Computed values

crystal & symmetry & method & result \\
\hline
antiperovskite Sr3NSb & - & PBEsol & volume of the unit cell (Z = 1) 135.1 Å³ \\
Sc4Ba4As3P & I4mm, tetragonal & PBEsol & volume of the unit cell 755.6 Å³; number of formula units Z 2 \\
InAl5P6 & Cm, monoclinic & PBEsol & volume of the unit cell 508.5 Å³; number of atoms in the cell 24 \\
VNiIrGa & I-4m2 & r²SCAN & volume of the unit cell 103.3 Å³; number of formula units Z 2 \\
ZrSnSe2Te2 & C2/m, monoclinic & rVV10 & volume of the unit cell (12 atoms) 361.4 Å³; volume per atom 30.12 Å³ \\
Al4CoSc & Cmcm, orthorhombic & r²SCAN & volume of the unit cell (Z = 4) 382.6 Å³; volume per atom 15.94 Å³ \\
BiInS4 & P2/c, monoclinic & r²SCAN & volume of the unit cell (12 atoms) 298.0 Å³ \\
AgAt & F-43m & HSE06 & volume of the unit cell (8 atoms) 314.5 Å³; volume per atom 39.32 Å³ \\
Na3TaO4 & P2/c & r²SCAN & volume of the unit cell (16 atoms) 192.5 Å³; volume per atom 12.03 Å³ \\
AlPt3Zr2 & R-3m, rhombohedral & AM05 & volume of the unit cell (hexagonal axes, Z = 3) 300.5 Å³ \\
3R-MoS2 & - & r²SCAN+rVV10 & volume of the unit cell (hexagonal axes, 9 atoms) 162.2 Å³ \\
RbAu3Si & R3m & optB88-vdW & volume of the unit cell (hexagonal axes) 356.5 Å³; number of formula units Z 3; volume per atom 23.76 Å³ \\
Ni4Pd3Mn & Immm, orthorhombic & PBEsol & volume of the unit cell 198.4 Å³; number of formula units Z 2 \\
BiTiSe2 & P-6m2, hexagonal & r²SCAN & volume of the unit cell 98.64 Å³; number of atoms in the cell 4; volume per atom 24.66 Å³ \\
SnAuCuAg & F-43m, cubic & PBEsol & volume of the unit cell 273.2 Å³; number of atoms in the cell 16 \\
NpI3 & P63/m, hexagonal & PBEsol & volume of the unit cell (8 atoms) 286.7 Å³ \\
GaIn3N4 & P-43m, cubic & PBEsol & volume of the unit cell 115.1 Å³; number of formula units Z 1 \\
ZnCd5S5Se & P3m1, trigonal & PBEsol & volume of the unit cell (12 atoms) 291.7 Å³ \\
Ni3Pd2 & R-3m, rhombohedral & MACE-MPA-0 (machine-learned potential) & volume of the unit cell (hexagonal axes, 15 atoms) 194.0 Å³ \\
In5GaAs2Sb4 & Cm & r²SCAN & volume of the unit cell 764.2 Å³; number of formula units Z 2; volume per atom 31.84 Å³ \\
Ge2W2Mo3N4Te6S2 & P3 & HSE06 & volume of the unit cell 821.2 Å³; number of formula units Z 2 \\
Rh3Mg3Gd & R3c, rhombohedral & PBE & volume of the unit cell (hexagonal axes) 772.0 Å³; number of atoms in the cell 42 \\
AlCuGeSe4 & I-4, tetragonal & r²SCAN & volume of the unit cell (Z = 2) 327.9 Å³; volume per atom 23.42 Å³ \\
Zn5S2SeTe2 & Cm, monoclinic & PET-OMat-S (machine-learned potential) & volume of the unit cell 487.0 Å³; number of formula units Z 2; volume per atom 24.35 Å³ \\
Co3NiNb2 & P63/mmc, hexagonal & r²SCAN & volume of the unit cell (12 atoms) 149.4 Å³; volume per atom 12.45 Å³ \\
Sc4Sb3S & Cmmm, orthorhombic & r²SCAN & volume of the unit cell 376.5 Å³; number of atoms in the cell 16; volume per atom 23.53 Å³ \\
AcGaO & R-3m & r²SCAN+rVV10 & volume of the unit cell (hexagonal axes, Z = 6) 390.8 Å³ \\
simple cubic Bi & Pm-3m & WC & volume of the unit cell (1 atom) 33.56 Å³ \\
Mg4GeSe5 & I4/m, tetragonal & LDA & volume of the unit cell (20 atoms) 401.7 Å³ \\
MgPu2Ge2 & P4/mbm, tetragonal & r²SCAN & volume of the unit cell 232.3 Å³; number of formula units Z 2 \\
AuAgSe & C2/m, monoclinic & r²SCAN & volume of the unit cell (Z = 4) 275.9 Å³ \\
half-Heusler SnNiZr & F-43m, cubic & PBE & volume of the unit cell (Z = 4) 232.6 Å³ \\